Cl6 Fr2 Ho1 Na1 in Fm-3m; r²SCAN+rVV10; formation energy: -2.53 eV per atom
WxCr1−xTe2 (x = 0.938) in P63/mmc, random-alloy phase; r²SCAN+rVV10; formation energy: -0.08 eV per atom
H16 Mg6 V1 in Fm-3m; r²SCAN; formation energy: -0.16 eV per atom
F1 Gd3 O12 Se4 in P63mc; r²SCAN; formation energy: -2.17 eV per atom
AgCu5Cl12 in P-1; r²SCAN+U+rVV10; formation energy: -0.69 eV per atom
C24H22Cl2CoN6O2 in P-1; r²SCAN+rVV10; formation energy: -0.15 eV per atom
Ta2Ir6C in Fm-3m; r²SCAN; formation energy: -0.29 eV per atom
Na1 S2 Zr1 in R-3m; r²SCAN; formation energy: -1.74 eV per atom
Mn1 N4 Sr4 in Pnma; r²SCAN; formation energy: -0.81 eV per atom
Ge1 Pt1 Te1 in Pca21; r²SCAN+rVV10; formation energy: -0.50 eV per atom
Au1 Ru3 Y4 in P4/mmm; r²SCAN; formation energy: -0.49 eV per atom
C22H28I2N4O2PtS2 in P-1; r²SCAN+rVV10; formation energy: -0.17 eV per atom
Fe5 Pt4 in I4/mmm; r²SCAN; formation energy: -0.25 eV per atom
Al6 O12 Te1 in P-1; HSE06; formation energy: -2.65 eV per atom
Na1 Sb1 Se2 in C2/c; MACE-MPA-0 (machine-learned potential); formation energy: -0.66 eV per atom
C18H54B2P2Si4 in P-1; r²SCAN+rVV10; formation energy: -0.21 eV per atom
Mo3 S4 Se2 in P3m1; r²SCAN+rVV10; formation energy: -0.89 eV per atom
Hg7 In32 Pt1 Se24 in P1; r²SCAN+rVV10; formation energy: -0.42 eV per atom
N1 Ti6 in P-31m; PET-OMat-S (machine-learned potential); formation energy: -0.57 eV per atom
LaPdNiZn in R3m; LDA; formation energy: -0.52 eV per atom
ScPdB in Pmmm; r²SCAN; formation energy: -0.82 eV per atom
CsAgAu2Se2 in C2/m; PET-OMat-S (machine-learned potential); formation energy: -0.52 eV per atom
C5A3 (pentacalcium trialuminate); r²SCAN; formation energy: -3.31 eV per atom
LaCu4Al6 in P-6m2; r²SCAN; formation energy: -0.37 eV per atom